Calculated properties

Mg2TiPd3 (Cmmm) by DFT (r2SCAN) => density of electronic states at εF 0.62 per eV per atom
HfAu4 (I4/m), -0.5% uniaxial strain along [001] by DFT (PBEsol) (remark: without LO-TO splitting) => highest optical phonon frequency at Γ 142 cm^-1
Ti4Pt5Al (P4/mmm, No. 123) by DFT (r2SCAN) => hyperbolic bandwidth 0.00 eV, avg. Im ε_inter for λ from 800 to 2500 nm 41
P-62m Pd2Ge(10-10)/R-3m SrZrN2(10-14) interface by r2SCAN+rVV10 => shortest film–substrate distance 1.96 angstrom, interfacial dipole 2.40 eV
Li2MgVF6 (R3, No. 146) by r2SCAN+U => cell volume per atom 10.4 A^3/atom
MgSc2Te4 (R-3m) by BEEF-vdW => lowest zone-center optical phonon frequency (negative if imaginary) 32.23 cm^-1
Y5Co2Te (I4/mcm, No. 140) by DFT (r2SCAN) => cell volume per atom 24.7 A^3/atom
Cs2SO4 (Pnma, No. 62) by MACE-MPA-0 (a learned potential that was trained on PBE), at its own relaxed structure and not DFT's => formation energy from the elements -1.82 eV per atom; vs experimental value: formation enthalpy = -349.8 kcal/mol (298 K)
Tl3Cu2Br7 (I4/mmm, No. 139) by r2SCAN+rVV10 => formation energy from the elements -0.67 eV per atom
I-4 Ni3P(110)/C2/m Zn2V2O7(110) interface, coincidence cell 2 by r2SCAN+rVV10 => shortest film–substrate distance 1.92 angstrom, interfacial dipole -0.597 eV
Rb2Ce2Se5 (Cmce) by r2SCAN+rVV10 => energy above the convex hull 50 meV per atom, atomisation energy per atom 4.41 eV per atom, theoretical density 5.28 g/cm³
La2PrNdO4Se3 (Amm2) by DFT (r2SCAN) => a-axis hole mass mh,a 0.21 m₀, hole eff. mass (b direction) 1.7 m₀, mh* along c 9.3 m₀
Y4CuAg2Al (R-3m) by DFT (r2SCAN) => yttrium 4d density of states at the Fermi energy per eV per yttrium atom 0.88, copper 3d density of states at the Fermi energy per eV per copper atom 0.070, silver 4d density of states at the Fermi energy per eV per silver atom 0.082, aluminum 3p density of states at the Fermi energy per eV per aluminum atom 0.51
CrNi2Si3 (Pmc21, No. 26) by DFT (r2SCAN) => optical dielectric constant (real part, 633 nm) 9.3, ε2 at 633 nm 17
B-Ta2O5, interstitial Zn atom (Zn(i)) by DD-RSH-CAM (remark: further charges may be stable) => 0–0 transition energy for hole capture starting from charge state +1 4.95 eV, reorganisation energy λ for hole capture by a centre of charge +1 0.68 eV, average phonon energy for hole capture in charge state +1 91 meV, lower limit of the Huang-Rhys parameter for hole capture at q = +1 7.5, classical barrier for nonradiative hole capture in charge state +1 6.67 eV, luminescence peak if a centre of charge +1 captures a hole radiatively 4.26 eV
AuIn (Cmcm, No. 63) by DFT (r2SCAN) => reflectivity at 450 nm 80 %, reflectivity at 550 nm 79 %, reflectivity at 633 nm 78 %, reflectivity at 650 nm 78 %